r2SCAN+SOC run on AlMnTa6 [No. 200] finished: orbital moments (spins along a, Ta) = -0.034 μB, orbital moments (spins along a, Mn) = -0.036 μB, orbital moments (spins along a, Al) = 0.003 μB
r2SCAN+SOC run on Cr2La2Ge2N [No. 12] finished: orbital moments (spins along b, Cr) = -0.028 μB
r2SCAN+SOC run on VMn2F6 [No. 136] finished: orbital moments (spins along c, V) = -0.026 μB, orbital moments (spins along a, V) = -0.027 μB
r2SCAN+SOC run on FeCrY2 [No. 160] finished: orbital moments (spins along c, Fe) = 0.032 μB
r2SCAN+SOC run on Ru2CoHfC [No. 123] finished: orbital moments (spins along c, Co) = 0.046 μB, orbital moments (spins along a, Hf) = -0.006 μB
r2SCAN+SOC run on CoCa2 [No. 139] finished: orbital moments (spins along c, Co) = 0.071 μB, orbital moments (spins along a, Co) = 0.078 μB
r2SCAN+SOC run on NiAs-type CoSe [No. 194] finished: orbital moments (spins along c, Co) = 0.064 μB, orbital moments (spins along a, Co) = 0.056 μB
r2SCAN+SOC run on Fe3Mo2Ge [No. 166] finished: orbital moments (spins along c, Mo) = -0.005 μB, orbital moments (spins along c, Ge) = 0.003 μB, orbital moments (spins along a, Mo) = -0.002 μB
r2SCAN+SOC run on Li6CrI8 [I4/mmm] finished: orbital moments (spins along c, Cr) = 0.029 μB
r2SCAN+SOC run on YV2Ga4 [I4/mmm] finished: orbital moments (spins along c, V) = -0.025 μB, orbital moments (spins along a, V) = -0.023 μB
r2SCAN+SOC run on ZnCo3Hf2 [No. 166] finished: orbital moments (spins along c, Co) = 0.066 μB, orbital moments (spins along a, Co) = 0.101 μB, orbital moments (spins along a, Zn) = -0.001 μB
r2SCAN+SOC run on ZnVTi2 [No. 123] finished: orbital moments (spins along c, V) = -0.022 μB, orbital moments (spins along a, V) = -0.020 μB
r2SCAN+SOC run on Na3LiNiRuO6 [C2] finished: orbital moments (spins along b, Ni) = 0.055 μB
r2SCAN+SOC run on Ni2PtZn [I-4m2] finished: orbital moments (spins along a, Pt) = 0.059 μB
r2SCAN+SOC run on PtPdMnSc [No. 216] finished: orbital moments (spins along a, Mn) = 0.005 μB, orbital moments (spins along a, Pd) = 0.015 μB, orbital moments (spins along a, Pt) = 0.037 μB
r2SCAN+SOC run on CrInNa2O4 [No. 10] finished: orbital moments (spins along b, Cr) = -0.024 μB
r2SCAN+SOC run on AlPtNiMn [No. 119] finished: orbital moments (spins along a, Pt) = 0.032 μB
r2SCAN+SOC run on AuBa4Se3 [No. 221] finished: orbital moments (spins along a, Au) = -0.079 μB
r2SCAN+SOC run on Cu2NiMn [No. 139] finished: orbital moments (spins along c, Cu) = 0.007 μB, orbital moments (spins along a, Ni) = 0.024 μB, orbital moments (spins along a, Cu) = 0.006 μB
r2SCAN+SOC run on MnRb2O3 [No. 63] finished: orbital moments (spins along a, Mn) = -0.021 μB
r2SCAN+SOC run on In2Pt9V [No. 123] finished: orbital moments (spins along c, V) = 0.073 μB, orbital moments (spins along a, V) = 0.054 μB
r2SCAN+SOC run on AlAu6Mn [No. 139] finished: orbital moments (spins along a, Al) = 0.000 μB